tetragonal Ge4 La2 Pt3 Rh1 (P4̄m2) | DFT-r2SCAN | states at Fermi level with spin-orbit coupling: 0.55 per eV per atom
Sr4Ni3Bi8 (P-4m2) | r2SCAN+rVV10 | states at Fermi level with spin-orbit coupling: 0.66 per eV per atom
orthorhombic Fe2 Ge1 Pt5 (Pbam) | DFT-r2SCAN | states at Fermi level with spin-orbit coupling: 0.59 per eV per atom
rhombohedral La3 Mn1 Pt8 (R3m) | DFT-r2SCAN | states at Fermi level with spin-orbit coupling: 0.48 per eV per atom | cohesive energy with spin-orbit coupling: 5.64 eV/atom
tetragonal ordered LaPd₂Sn₁.₅Ge₀.₅ (P4̄m2) | DFT-r2SCAN | states at Fermi level with spin-orbit coupling: 0.55 per eV per atom
orthorhombic Au1 Eu1 (Pnma) | DFT-r2SCAN | states at Fermi level with spin-orbit coupling: 1.00 per eV per atom
tetragonal Au2 Cu1 Mg1 (P4/mmm) | DFT-r2SCAN | states at Fermi level with spin-orbit coupling: 0.28 per eV per atom
tetragonal Au1 Nb1 Pd14 (P4/mmm) | DFT-r2SCAN | states at Fermi level with spin-orbit coupling: 0.83 per eV per atom
tetragonal Al4 Ta1 (I4/m) | DFT-r2SCAN | states at Fermi level with spin-orbit coupling: 0.54 per eV per atom | cohesive energy with spin-orbit coupling: 4.56 eV/atom
monoclinic N1 Ni1 Te1 (P2₁/c) | r2SCAN+rVV10 | states at Fermi level with spin-orbit coupling: 0.46 per eV per atom
tetragonal Ir1 Sn2 Sr1 Zn1 (P4/nmm) | DFT-r2SCAN | states at Fermi level with spin-orbit coupling: 0.41 per eV per atom
tetragonal I1 N1 U1 (P4/nmm) | r2SCAN+rVV10 | states at Fermi level with spin-orbit coupling: 0.37 per eV per atom